compound & space group & theory & remark & result & lab value \\
\hline
NiAs-type MgSe & P63/mmc & AFQMC & - & crystal binding energy relative to isolated atoms 3.596 eV/atom & MgSe (phase not stated): cohesive energy 662 kJ/mol (heats of formation) \\
Ni5Pt & P-62m & r2SCAN & - & local magnetic moment on Pt 0.38 Bohr magnetons & - \\
CsMoBr₆ & R3̄m & MS0 & doubtful: it includes the strain energy of another functional's geometry & ΔE$_{f}$ -0.95 eV/atom & - \\
K3Fe2Se4 & Pnma & r2SCAN+rVV10 & - & bulk elastic modulus 25 GPa & - \\